Computed values

According to MS2, Mg2ZnSe2S (space group Cmc21) has a theoretical band gap of 3.1 eV.
At the LDA level, cooperite (platinum(II) sulfide) (uniaxial strain ∥ [001]: +3%, transverse dimensions constant) shows an energy relative to the unstrained cell of 16.85 meV/atom and a uniaxial stress, positive in tension of 9.659 GPa.
At the PBEsol level, NTaW (space group P3m1, No. 156) shows an elastic constant C13 of 289.1 GPa, an elastic constant C33 of 452.3 GPa, an elastic constant C44 of 110.5 GPa, a Drude plasma energy (mean over directions) of 7.284 eV, a Drude plasma energy (in the basal plane) of 6.874 eV and a Drude plasma energy (along c) of 8.041 eV.
According to r2SCAN, Na3Sm2Tl4 (space group P-3m1, No. 164) (remark: 4f moments left out) has a net moment of 0.0 μB per atom.
At the r2SCAN level, Ag2NbS4Ta (space group R3m, No. 160) shows an energy of formation of -0.9 eV per atom.
According to PET-MAD-S 1.6 (machine-learned potential), ThWB4 (space group Cmmm) has an energy of formation of -0.6 eV per atom.
At the r2SCAN+rVV10 level, neodymium tantalate (NdTaO4) (space group Cmc21, No. 36) (remark: 4f levels left out) shows a theoretical band gap of 4.0 eV.
According to at 0 K, r2SCAN, defect chalcopyrite HgGa2S4 (space group I-4) has a largest clamped Pockels coefficient r of 5.85 pm/V, a clamped n³r in the best direction of 87.5 pm/V and a largest clamped n³r over the permittivity along the field of 7.80 pm/V.